DFT results

1. Al<sub>2</sub>AgLiTe<sub>4</sub> [No. 82]: r2SCAN shear modulus of elasticity 16 GPa, Young modulus 42 GPa
2. TiGeO<sub>4</sub> [No. 65], absolute temperature 600 K: r2SCAN wavenumber below which modes carry 50% of the heat in a polycrystal with 100 nm grains 176 cm-1, wavenumber below which modes carry 90% of the heat in a polycrystal with 100 nm grains 403 cm-1
3. a-Al<sub>2</sub>O<sub>3</sub>–largely disordered Tl<sub>3</sub>Zr interface, interfacial oxygen 7 nm⁻²: r2SCAN (remark: a learned potential made the glass; this method failed its lab check) effective workfunction Φ<sub>eff</sub> 4.658 eV
4. Au<sub>2</sub>MgCa [No. 123], +3.6% shear, axes [100] and [001]: PET-MAD-S 1.6 (machine-learned potential) frequency of the lowest Γ-point optical mode (negative values denote imaginary frequencies) 55.21 cm-1
5. NiCaSr<sub>2</sub>Ba [No. 123]: r2SCAN normalized volume derivative of the magnetic moment, (V/M)(dM/dV) 0.85, modulus of hydrostatic compression 18.8 GPa
6. Pt<sub>2</sub>Sr<sub>2</sub>Si<sub>3</sub>Ge<sub>3</sub> [No. 5]: HSEsol theoretical band-gap energy 0.00 eV
7. HgSn<sub>2</sub>MgTe<sub>4</sub> [No. 10]: PBEsol volume 28.8 Å3/atom
8. Ca2AuCu [Fm-3m]: HSE06 B<sub>0</sub> 42 GPa
9. rock-salt burnt lime [No. 225], ε<sub>biax</sub> = +1.6% in the (111) plane: PBEsol frequency of the lowest Γ-point optical mode (negative values denote imaginary frequencies) 254.9 cm-1, orientationally averaged electronic relative permittivity ε<sub>r</sub>,∞ 3.848, long-wavelength refractive index n<sub>∞</sub> averaged over polarisation directions 1.962, n<sub>e</sub> − n<sub>o</sub> -0.011 [lab value: unstrained CaO (Fm-3m): electronic permittivity 3.27; unstrained CaO (NaCl type, Fm-3m): refractive index 1.84 (average over various wavelengths)]
10. I-42m Cu2CdSnTe4(001) on Pm-3m BaSnO3(100): r2SCAN+rVV10 with HSE06 band edges VBO (film − the substrate) 2.48 eV, CBO (film − the substrate) 0.405 eV
11. MgBr6 [P-1]: r2SCAN+rVV10 hole effective mass at 13° from [1−10] 2.2 m₀, hole effective mass at 23° from [101] 4.5 m₀, hole effective mass at 28° from [11−1] 7.4 m₀
12. Ag<sub>2</sub>CaGeS<sub>4</sub> [No. 121], -1% axial strain in the [001] direction: r2SCAN volume 21.5 Å3/atom
13. Al<sub>2</sub>Ni<sub>4</sub>MnSi [No. 166]: r2SCAN B<sub>0</sub> 176 GPa
14. CaSb<sub>2</sub>F<sub>12</sub> [No. 5]: r2SCAN and r2SCAN+rVV10 optical dielectric constant 2.08, ε<sub>0</sub> − ε<sub>∞</sub> 2.40, refractive index 1.44, optical birefringence 0.004, reflectivity below the band gap 0.033, electronic polarisability 13.3 Å³ per formula unit
15. Cu<sub>6</sub>CaSi<sub>2</sub> [No. 123]: HSE06 volume 14.5 Å3/atom
16. InTi<sub>3</sub>N [No. 221]: SCAN volume 14.6 Å3/atom
17. CoPtMo [No. 65]: SevenNet-l3i5 (machine-learned potential) arithmetic mean of the Voigt and Reuss shear moduli 60.17 GPa, aggregate Young's modulus Y (VRH) 166.0 GPa, Hill-averaged Poisson ratio 0.380, v<sub>L</sub> (polycrystal) 4.730 km/s, transverse acoustic velocity v<sub>T</sub> in polycrystalline form 2.084 km/s, Debye temperature (elastic) 290.7 K
18. ScGe<sub>2</sub> (scandium digermanide) [No. 63]: r2SCAN B<sub>0</sub> 86 GPa
19. Al<sub>6</sub>PtSr [No. 123], neutral H in an interstitial position (H<sub>i</sub>), 32-atom simulation cell: HSE06 DOS near E<sub>F</sub> (about ±0.4 eV) 0.238 states/eV per atom
20. MoLa<sub>2</sub>O<sub>6</sub> [No. 142], N on the O site (N<sub>O</sub>), Wyckoff site 32g, x = 0.17, y = 0.08, z = 0.84: HSE06 (3+/2+) thermodynamic transition level above the valence band edge 0.66 eV, (3+/2+) thermodynamic transition level below the conduction band edge 3.34 eV, (2+/+) thermodynamic transition level above the valence band edge 0.85 eV, (2+/+) thermodynamic transition level below the conduction band edge 3.16 eV, (+/-) thermodynamic transition level above the valence band edge 1.73 eV, (+/-) thermodynamic transition level below the conduction band edge 2.27 eV
21. LaCePt2Sb2 [P3m1]: r2SCAN+rVV10 volume 24.7 Å3/atom
22. PbCs<sub>2</sub>H<sub>4</sub> [No. 139]: PBEsol+SOC (remark: without LO-TO splitting) highest Γ-point phonon frequency 881 cm-1
23. TiCr2Pd9 [P4/mmm]: LDA theoretical band-gap energy 0.00 eV
24. pseudowollastonite-type BaGeO3 [C2/c], interstitial H: DD-RSH-CAM (+/-) thermodynamic transition level above the valence band edge 5.90 eV, (+/-) thermodynamic transition level below the conduction band edge 1.84 eV
25. Pbcn V<sub>2</sub>C(111) on Pmmn Ag<sub>3</sub>Sn(001): r2SCAN+rVV10 work of separation 2.76 J/m², shortest distance across the interface 2.23 angstrom, contact potential across the interface -0.60 eV
26. Ba2ZnO3 [C2/c], interstitial Zn, in the growth that favours it most: r2SCAN with HSE06 band edges (remark: further charges may be stable) E<sub>form</sub> at the VBM (q = 0) 3.93 eV
27. Ta6Nb3Mo [P21/m]: r2SCAN B<sub>0</sub> 199 GPa
28. ZnGa4As4S [R3m], (11-20) surface, 6.0 Å film: r2SCAN+D3(BJ)-ATM surface electron affinity 4.66 eV
29. ScMgCsTe<sub>3</sub> [No. 63]: r2SCAN+rVV10 formation energy per atom -1.34 eV per atom
30. P42/mnm IrO2(100) on Cmcm Sr2Ta2O7(010): r2SCAN+rVV10 shortest distance across the interface 2.14 angstrom, interfacial dipole shift 1.51 eV
31. Sn<sub>2</sub>MoS<sub>4</sub>Se<sub>2</sub> [No. 12], biaxially strained by +2% in the (001) plane, cell otherwise fixed: rev-vdW-DF2 theoretical band-gap energy 0.00 eV
32. Sn<sub>2</sub>Ni<sub>2</sub>Cu<sub>3</sub>Ag [No. 12]: r2SCAN volume 14.3 Å3/atom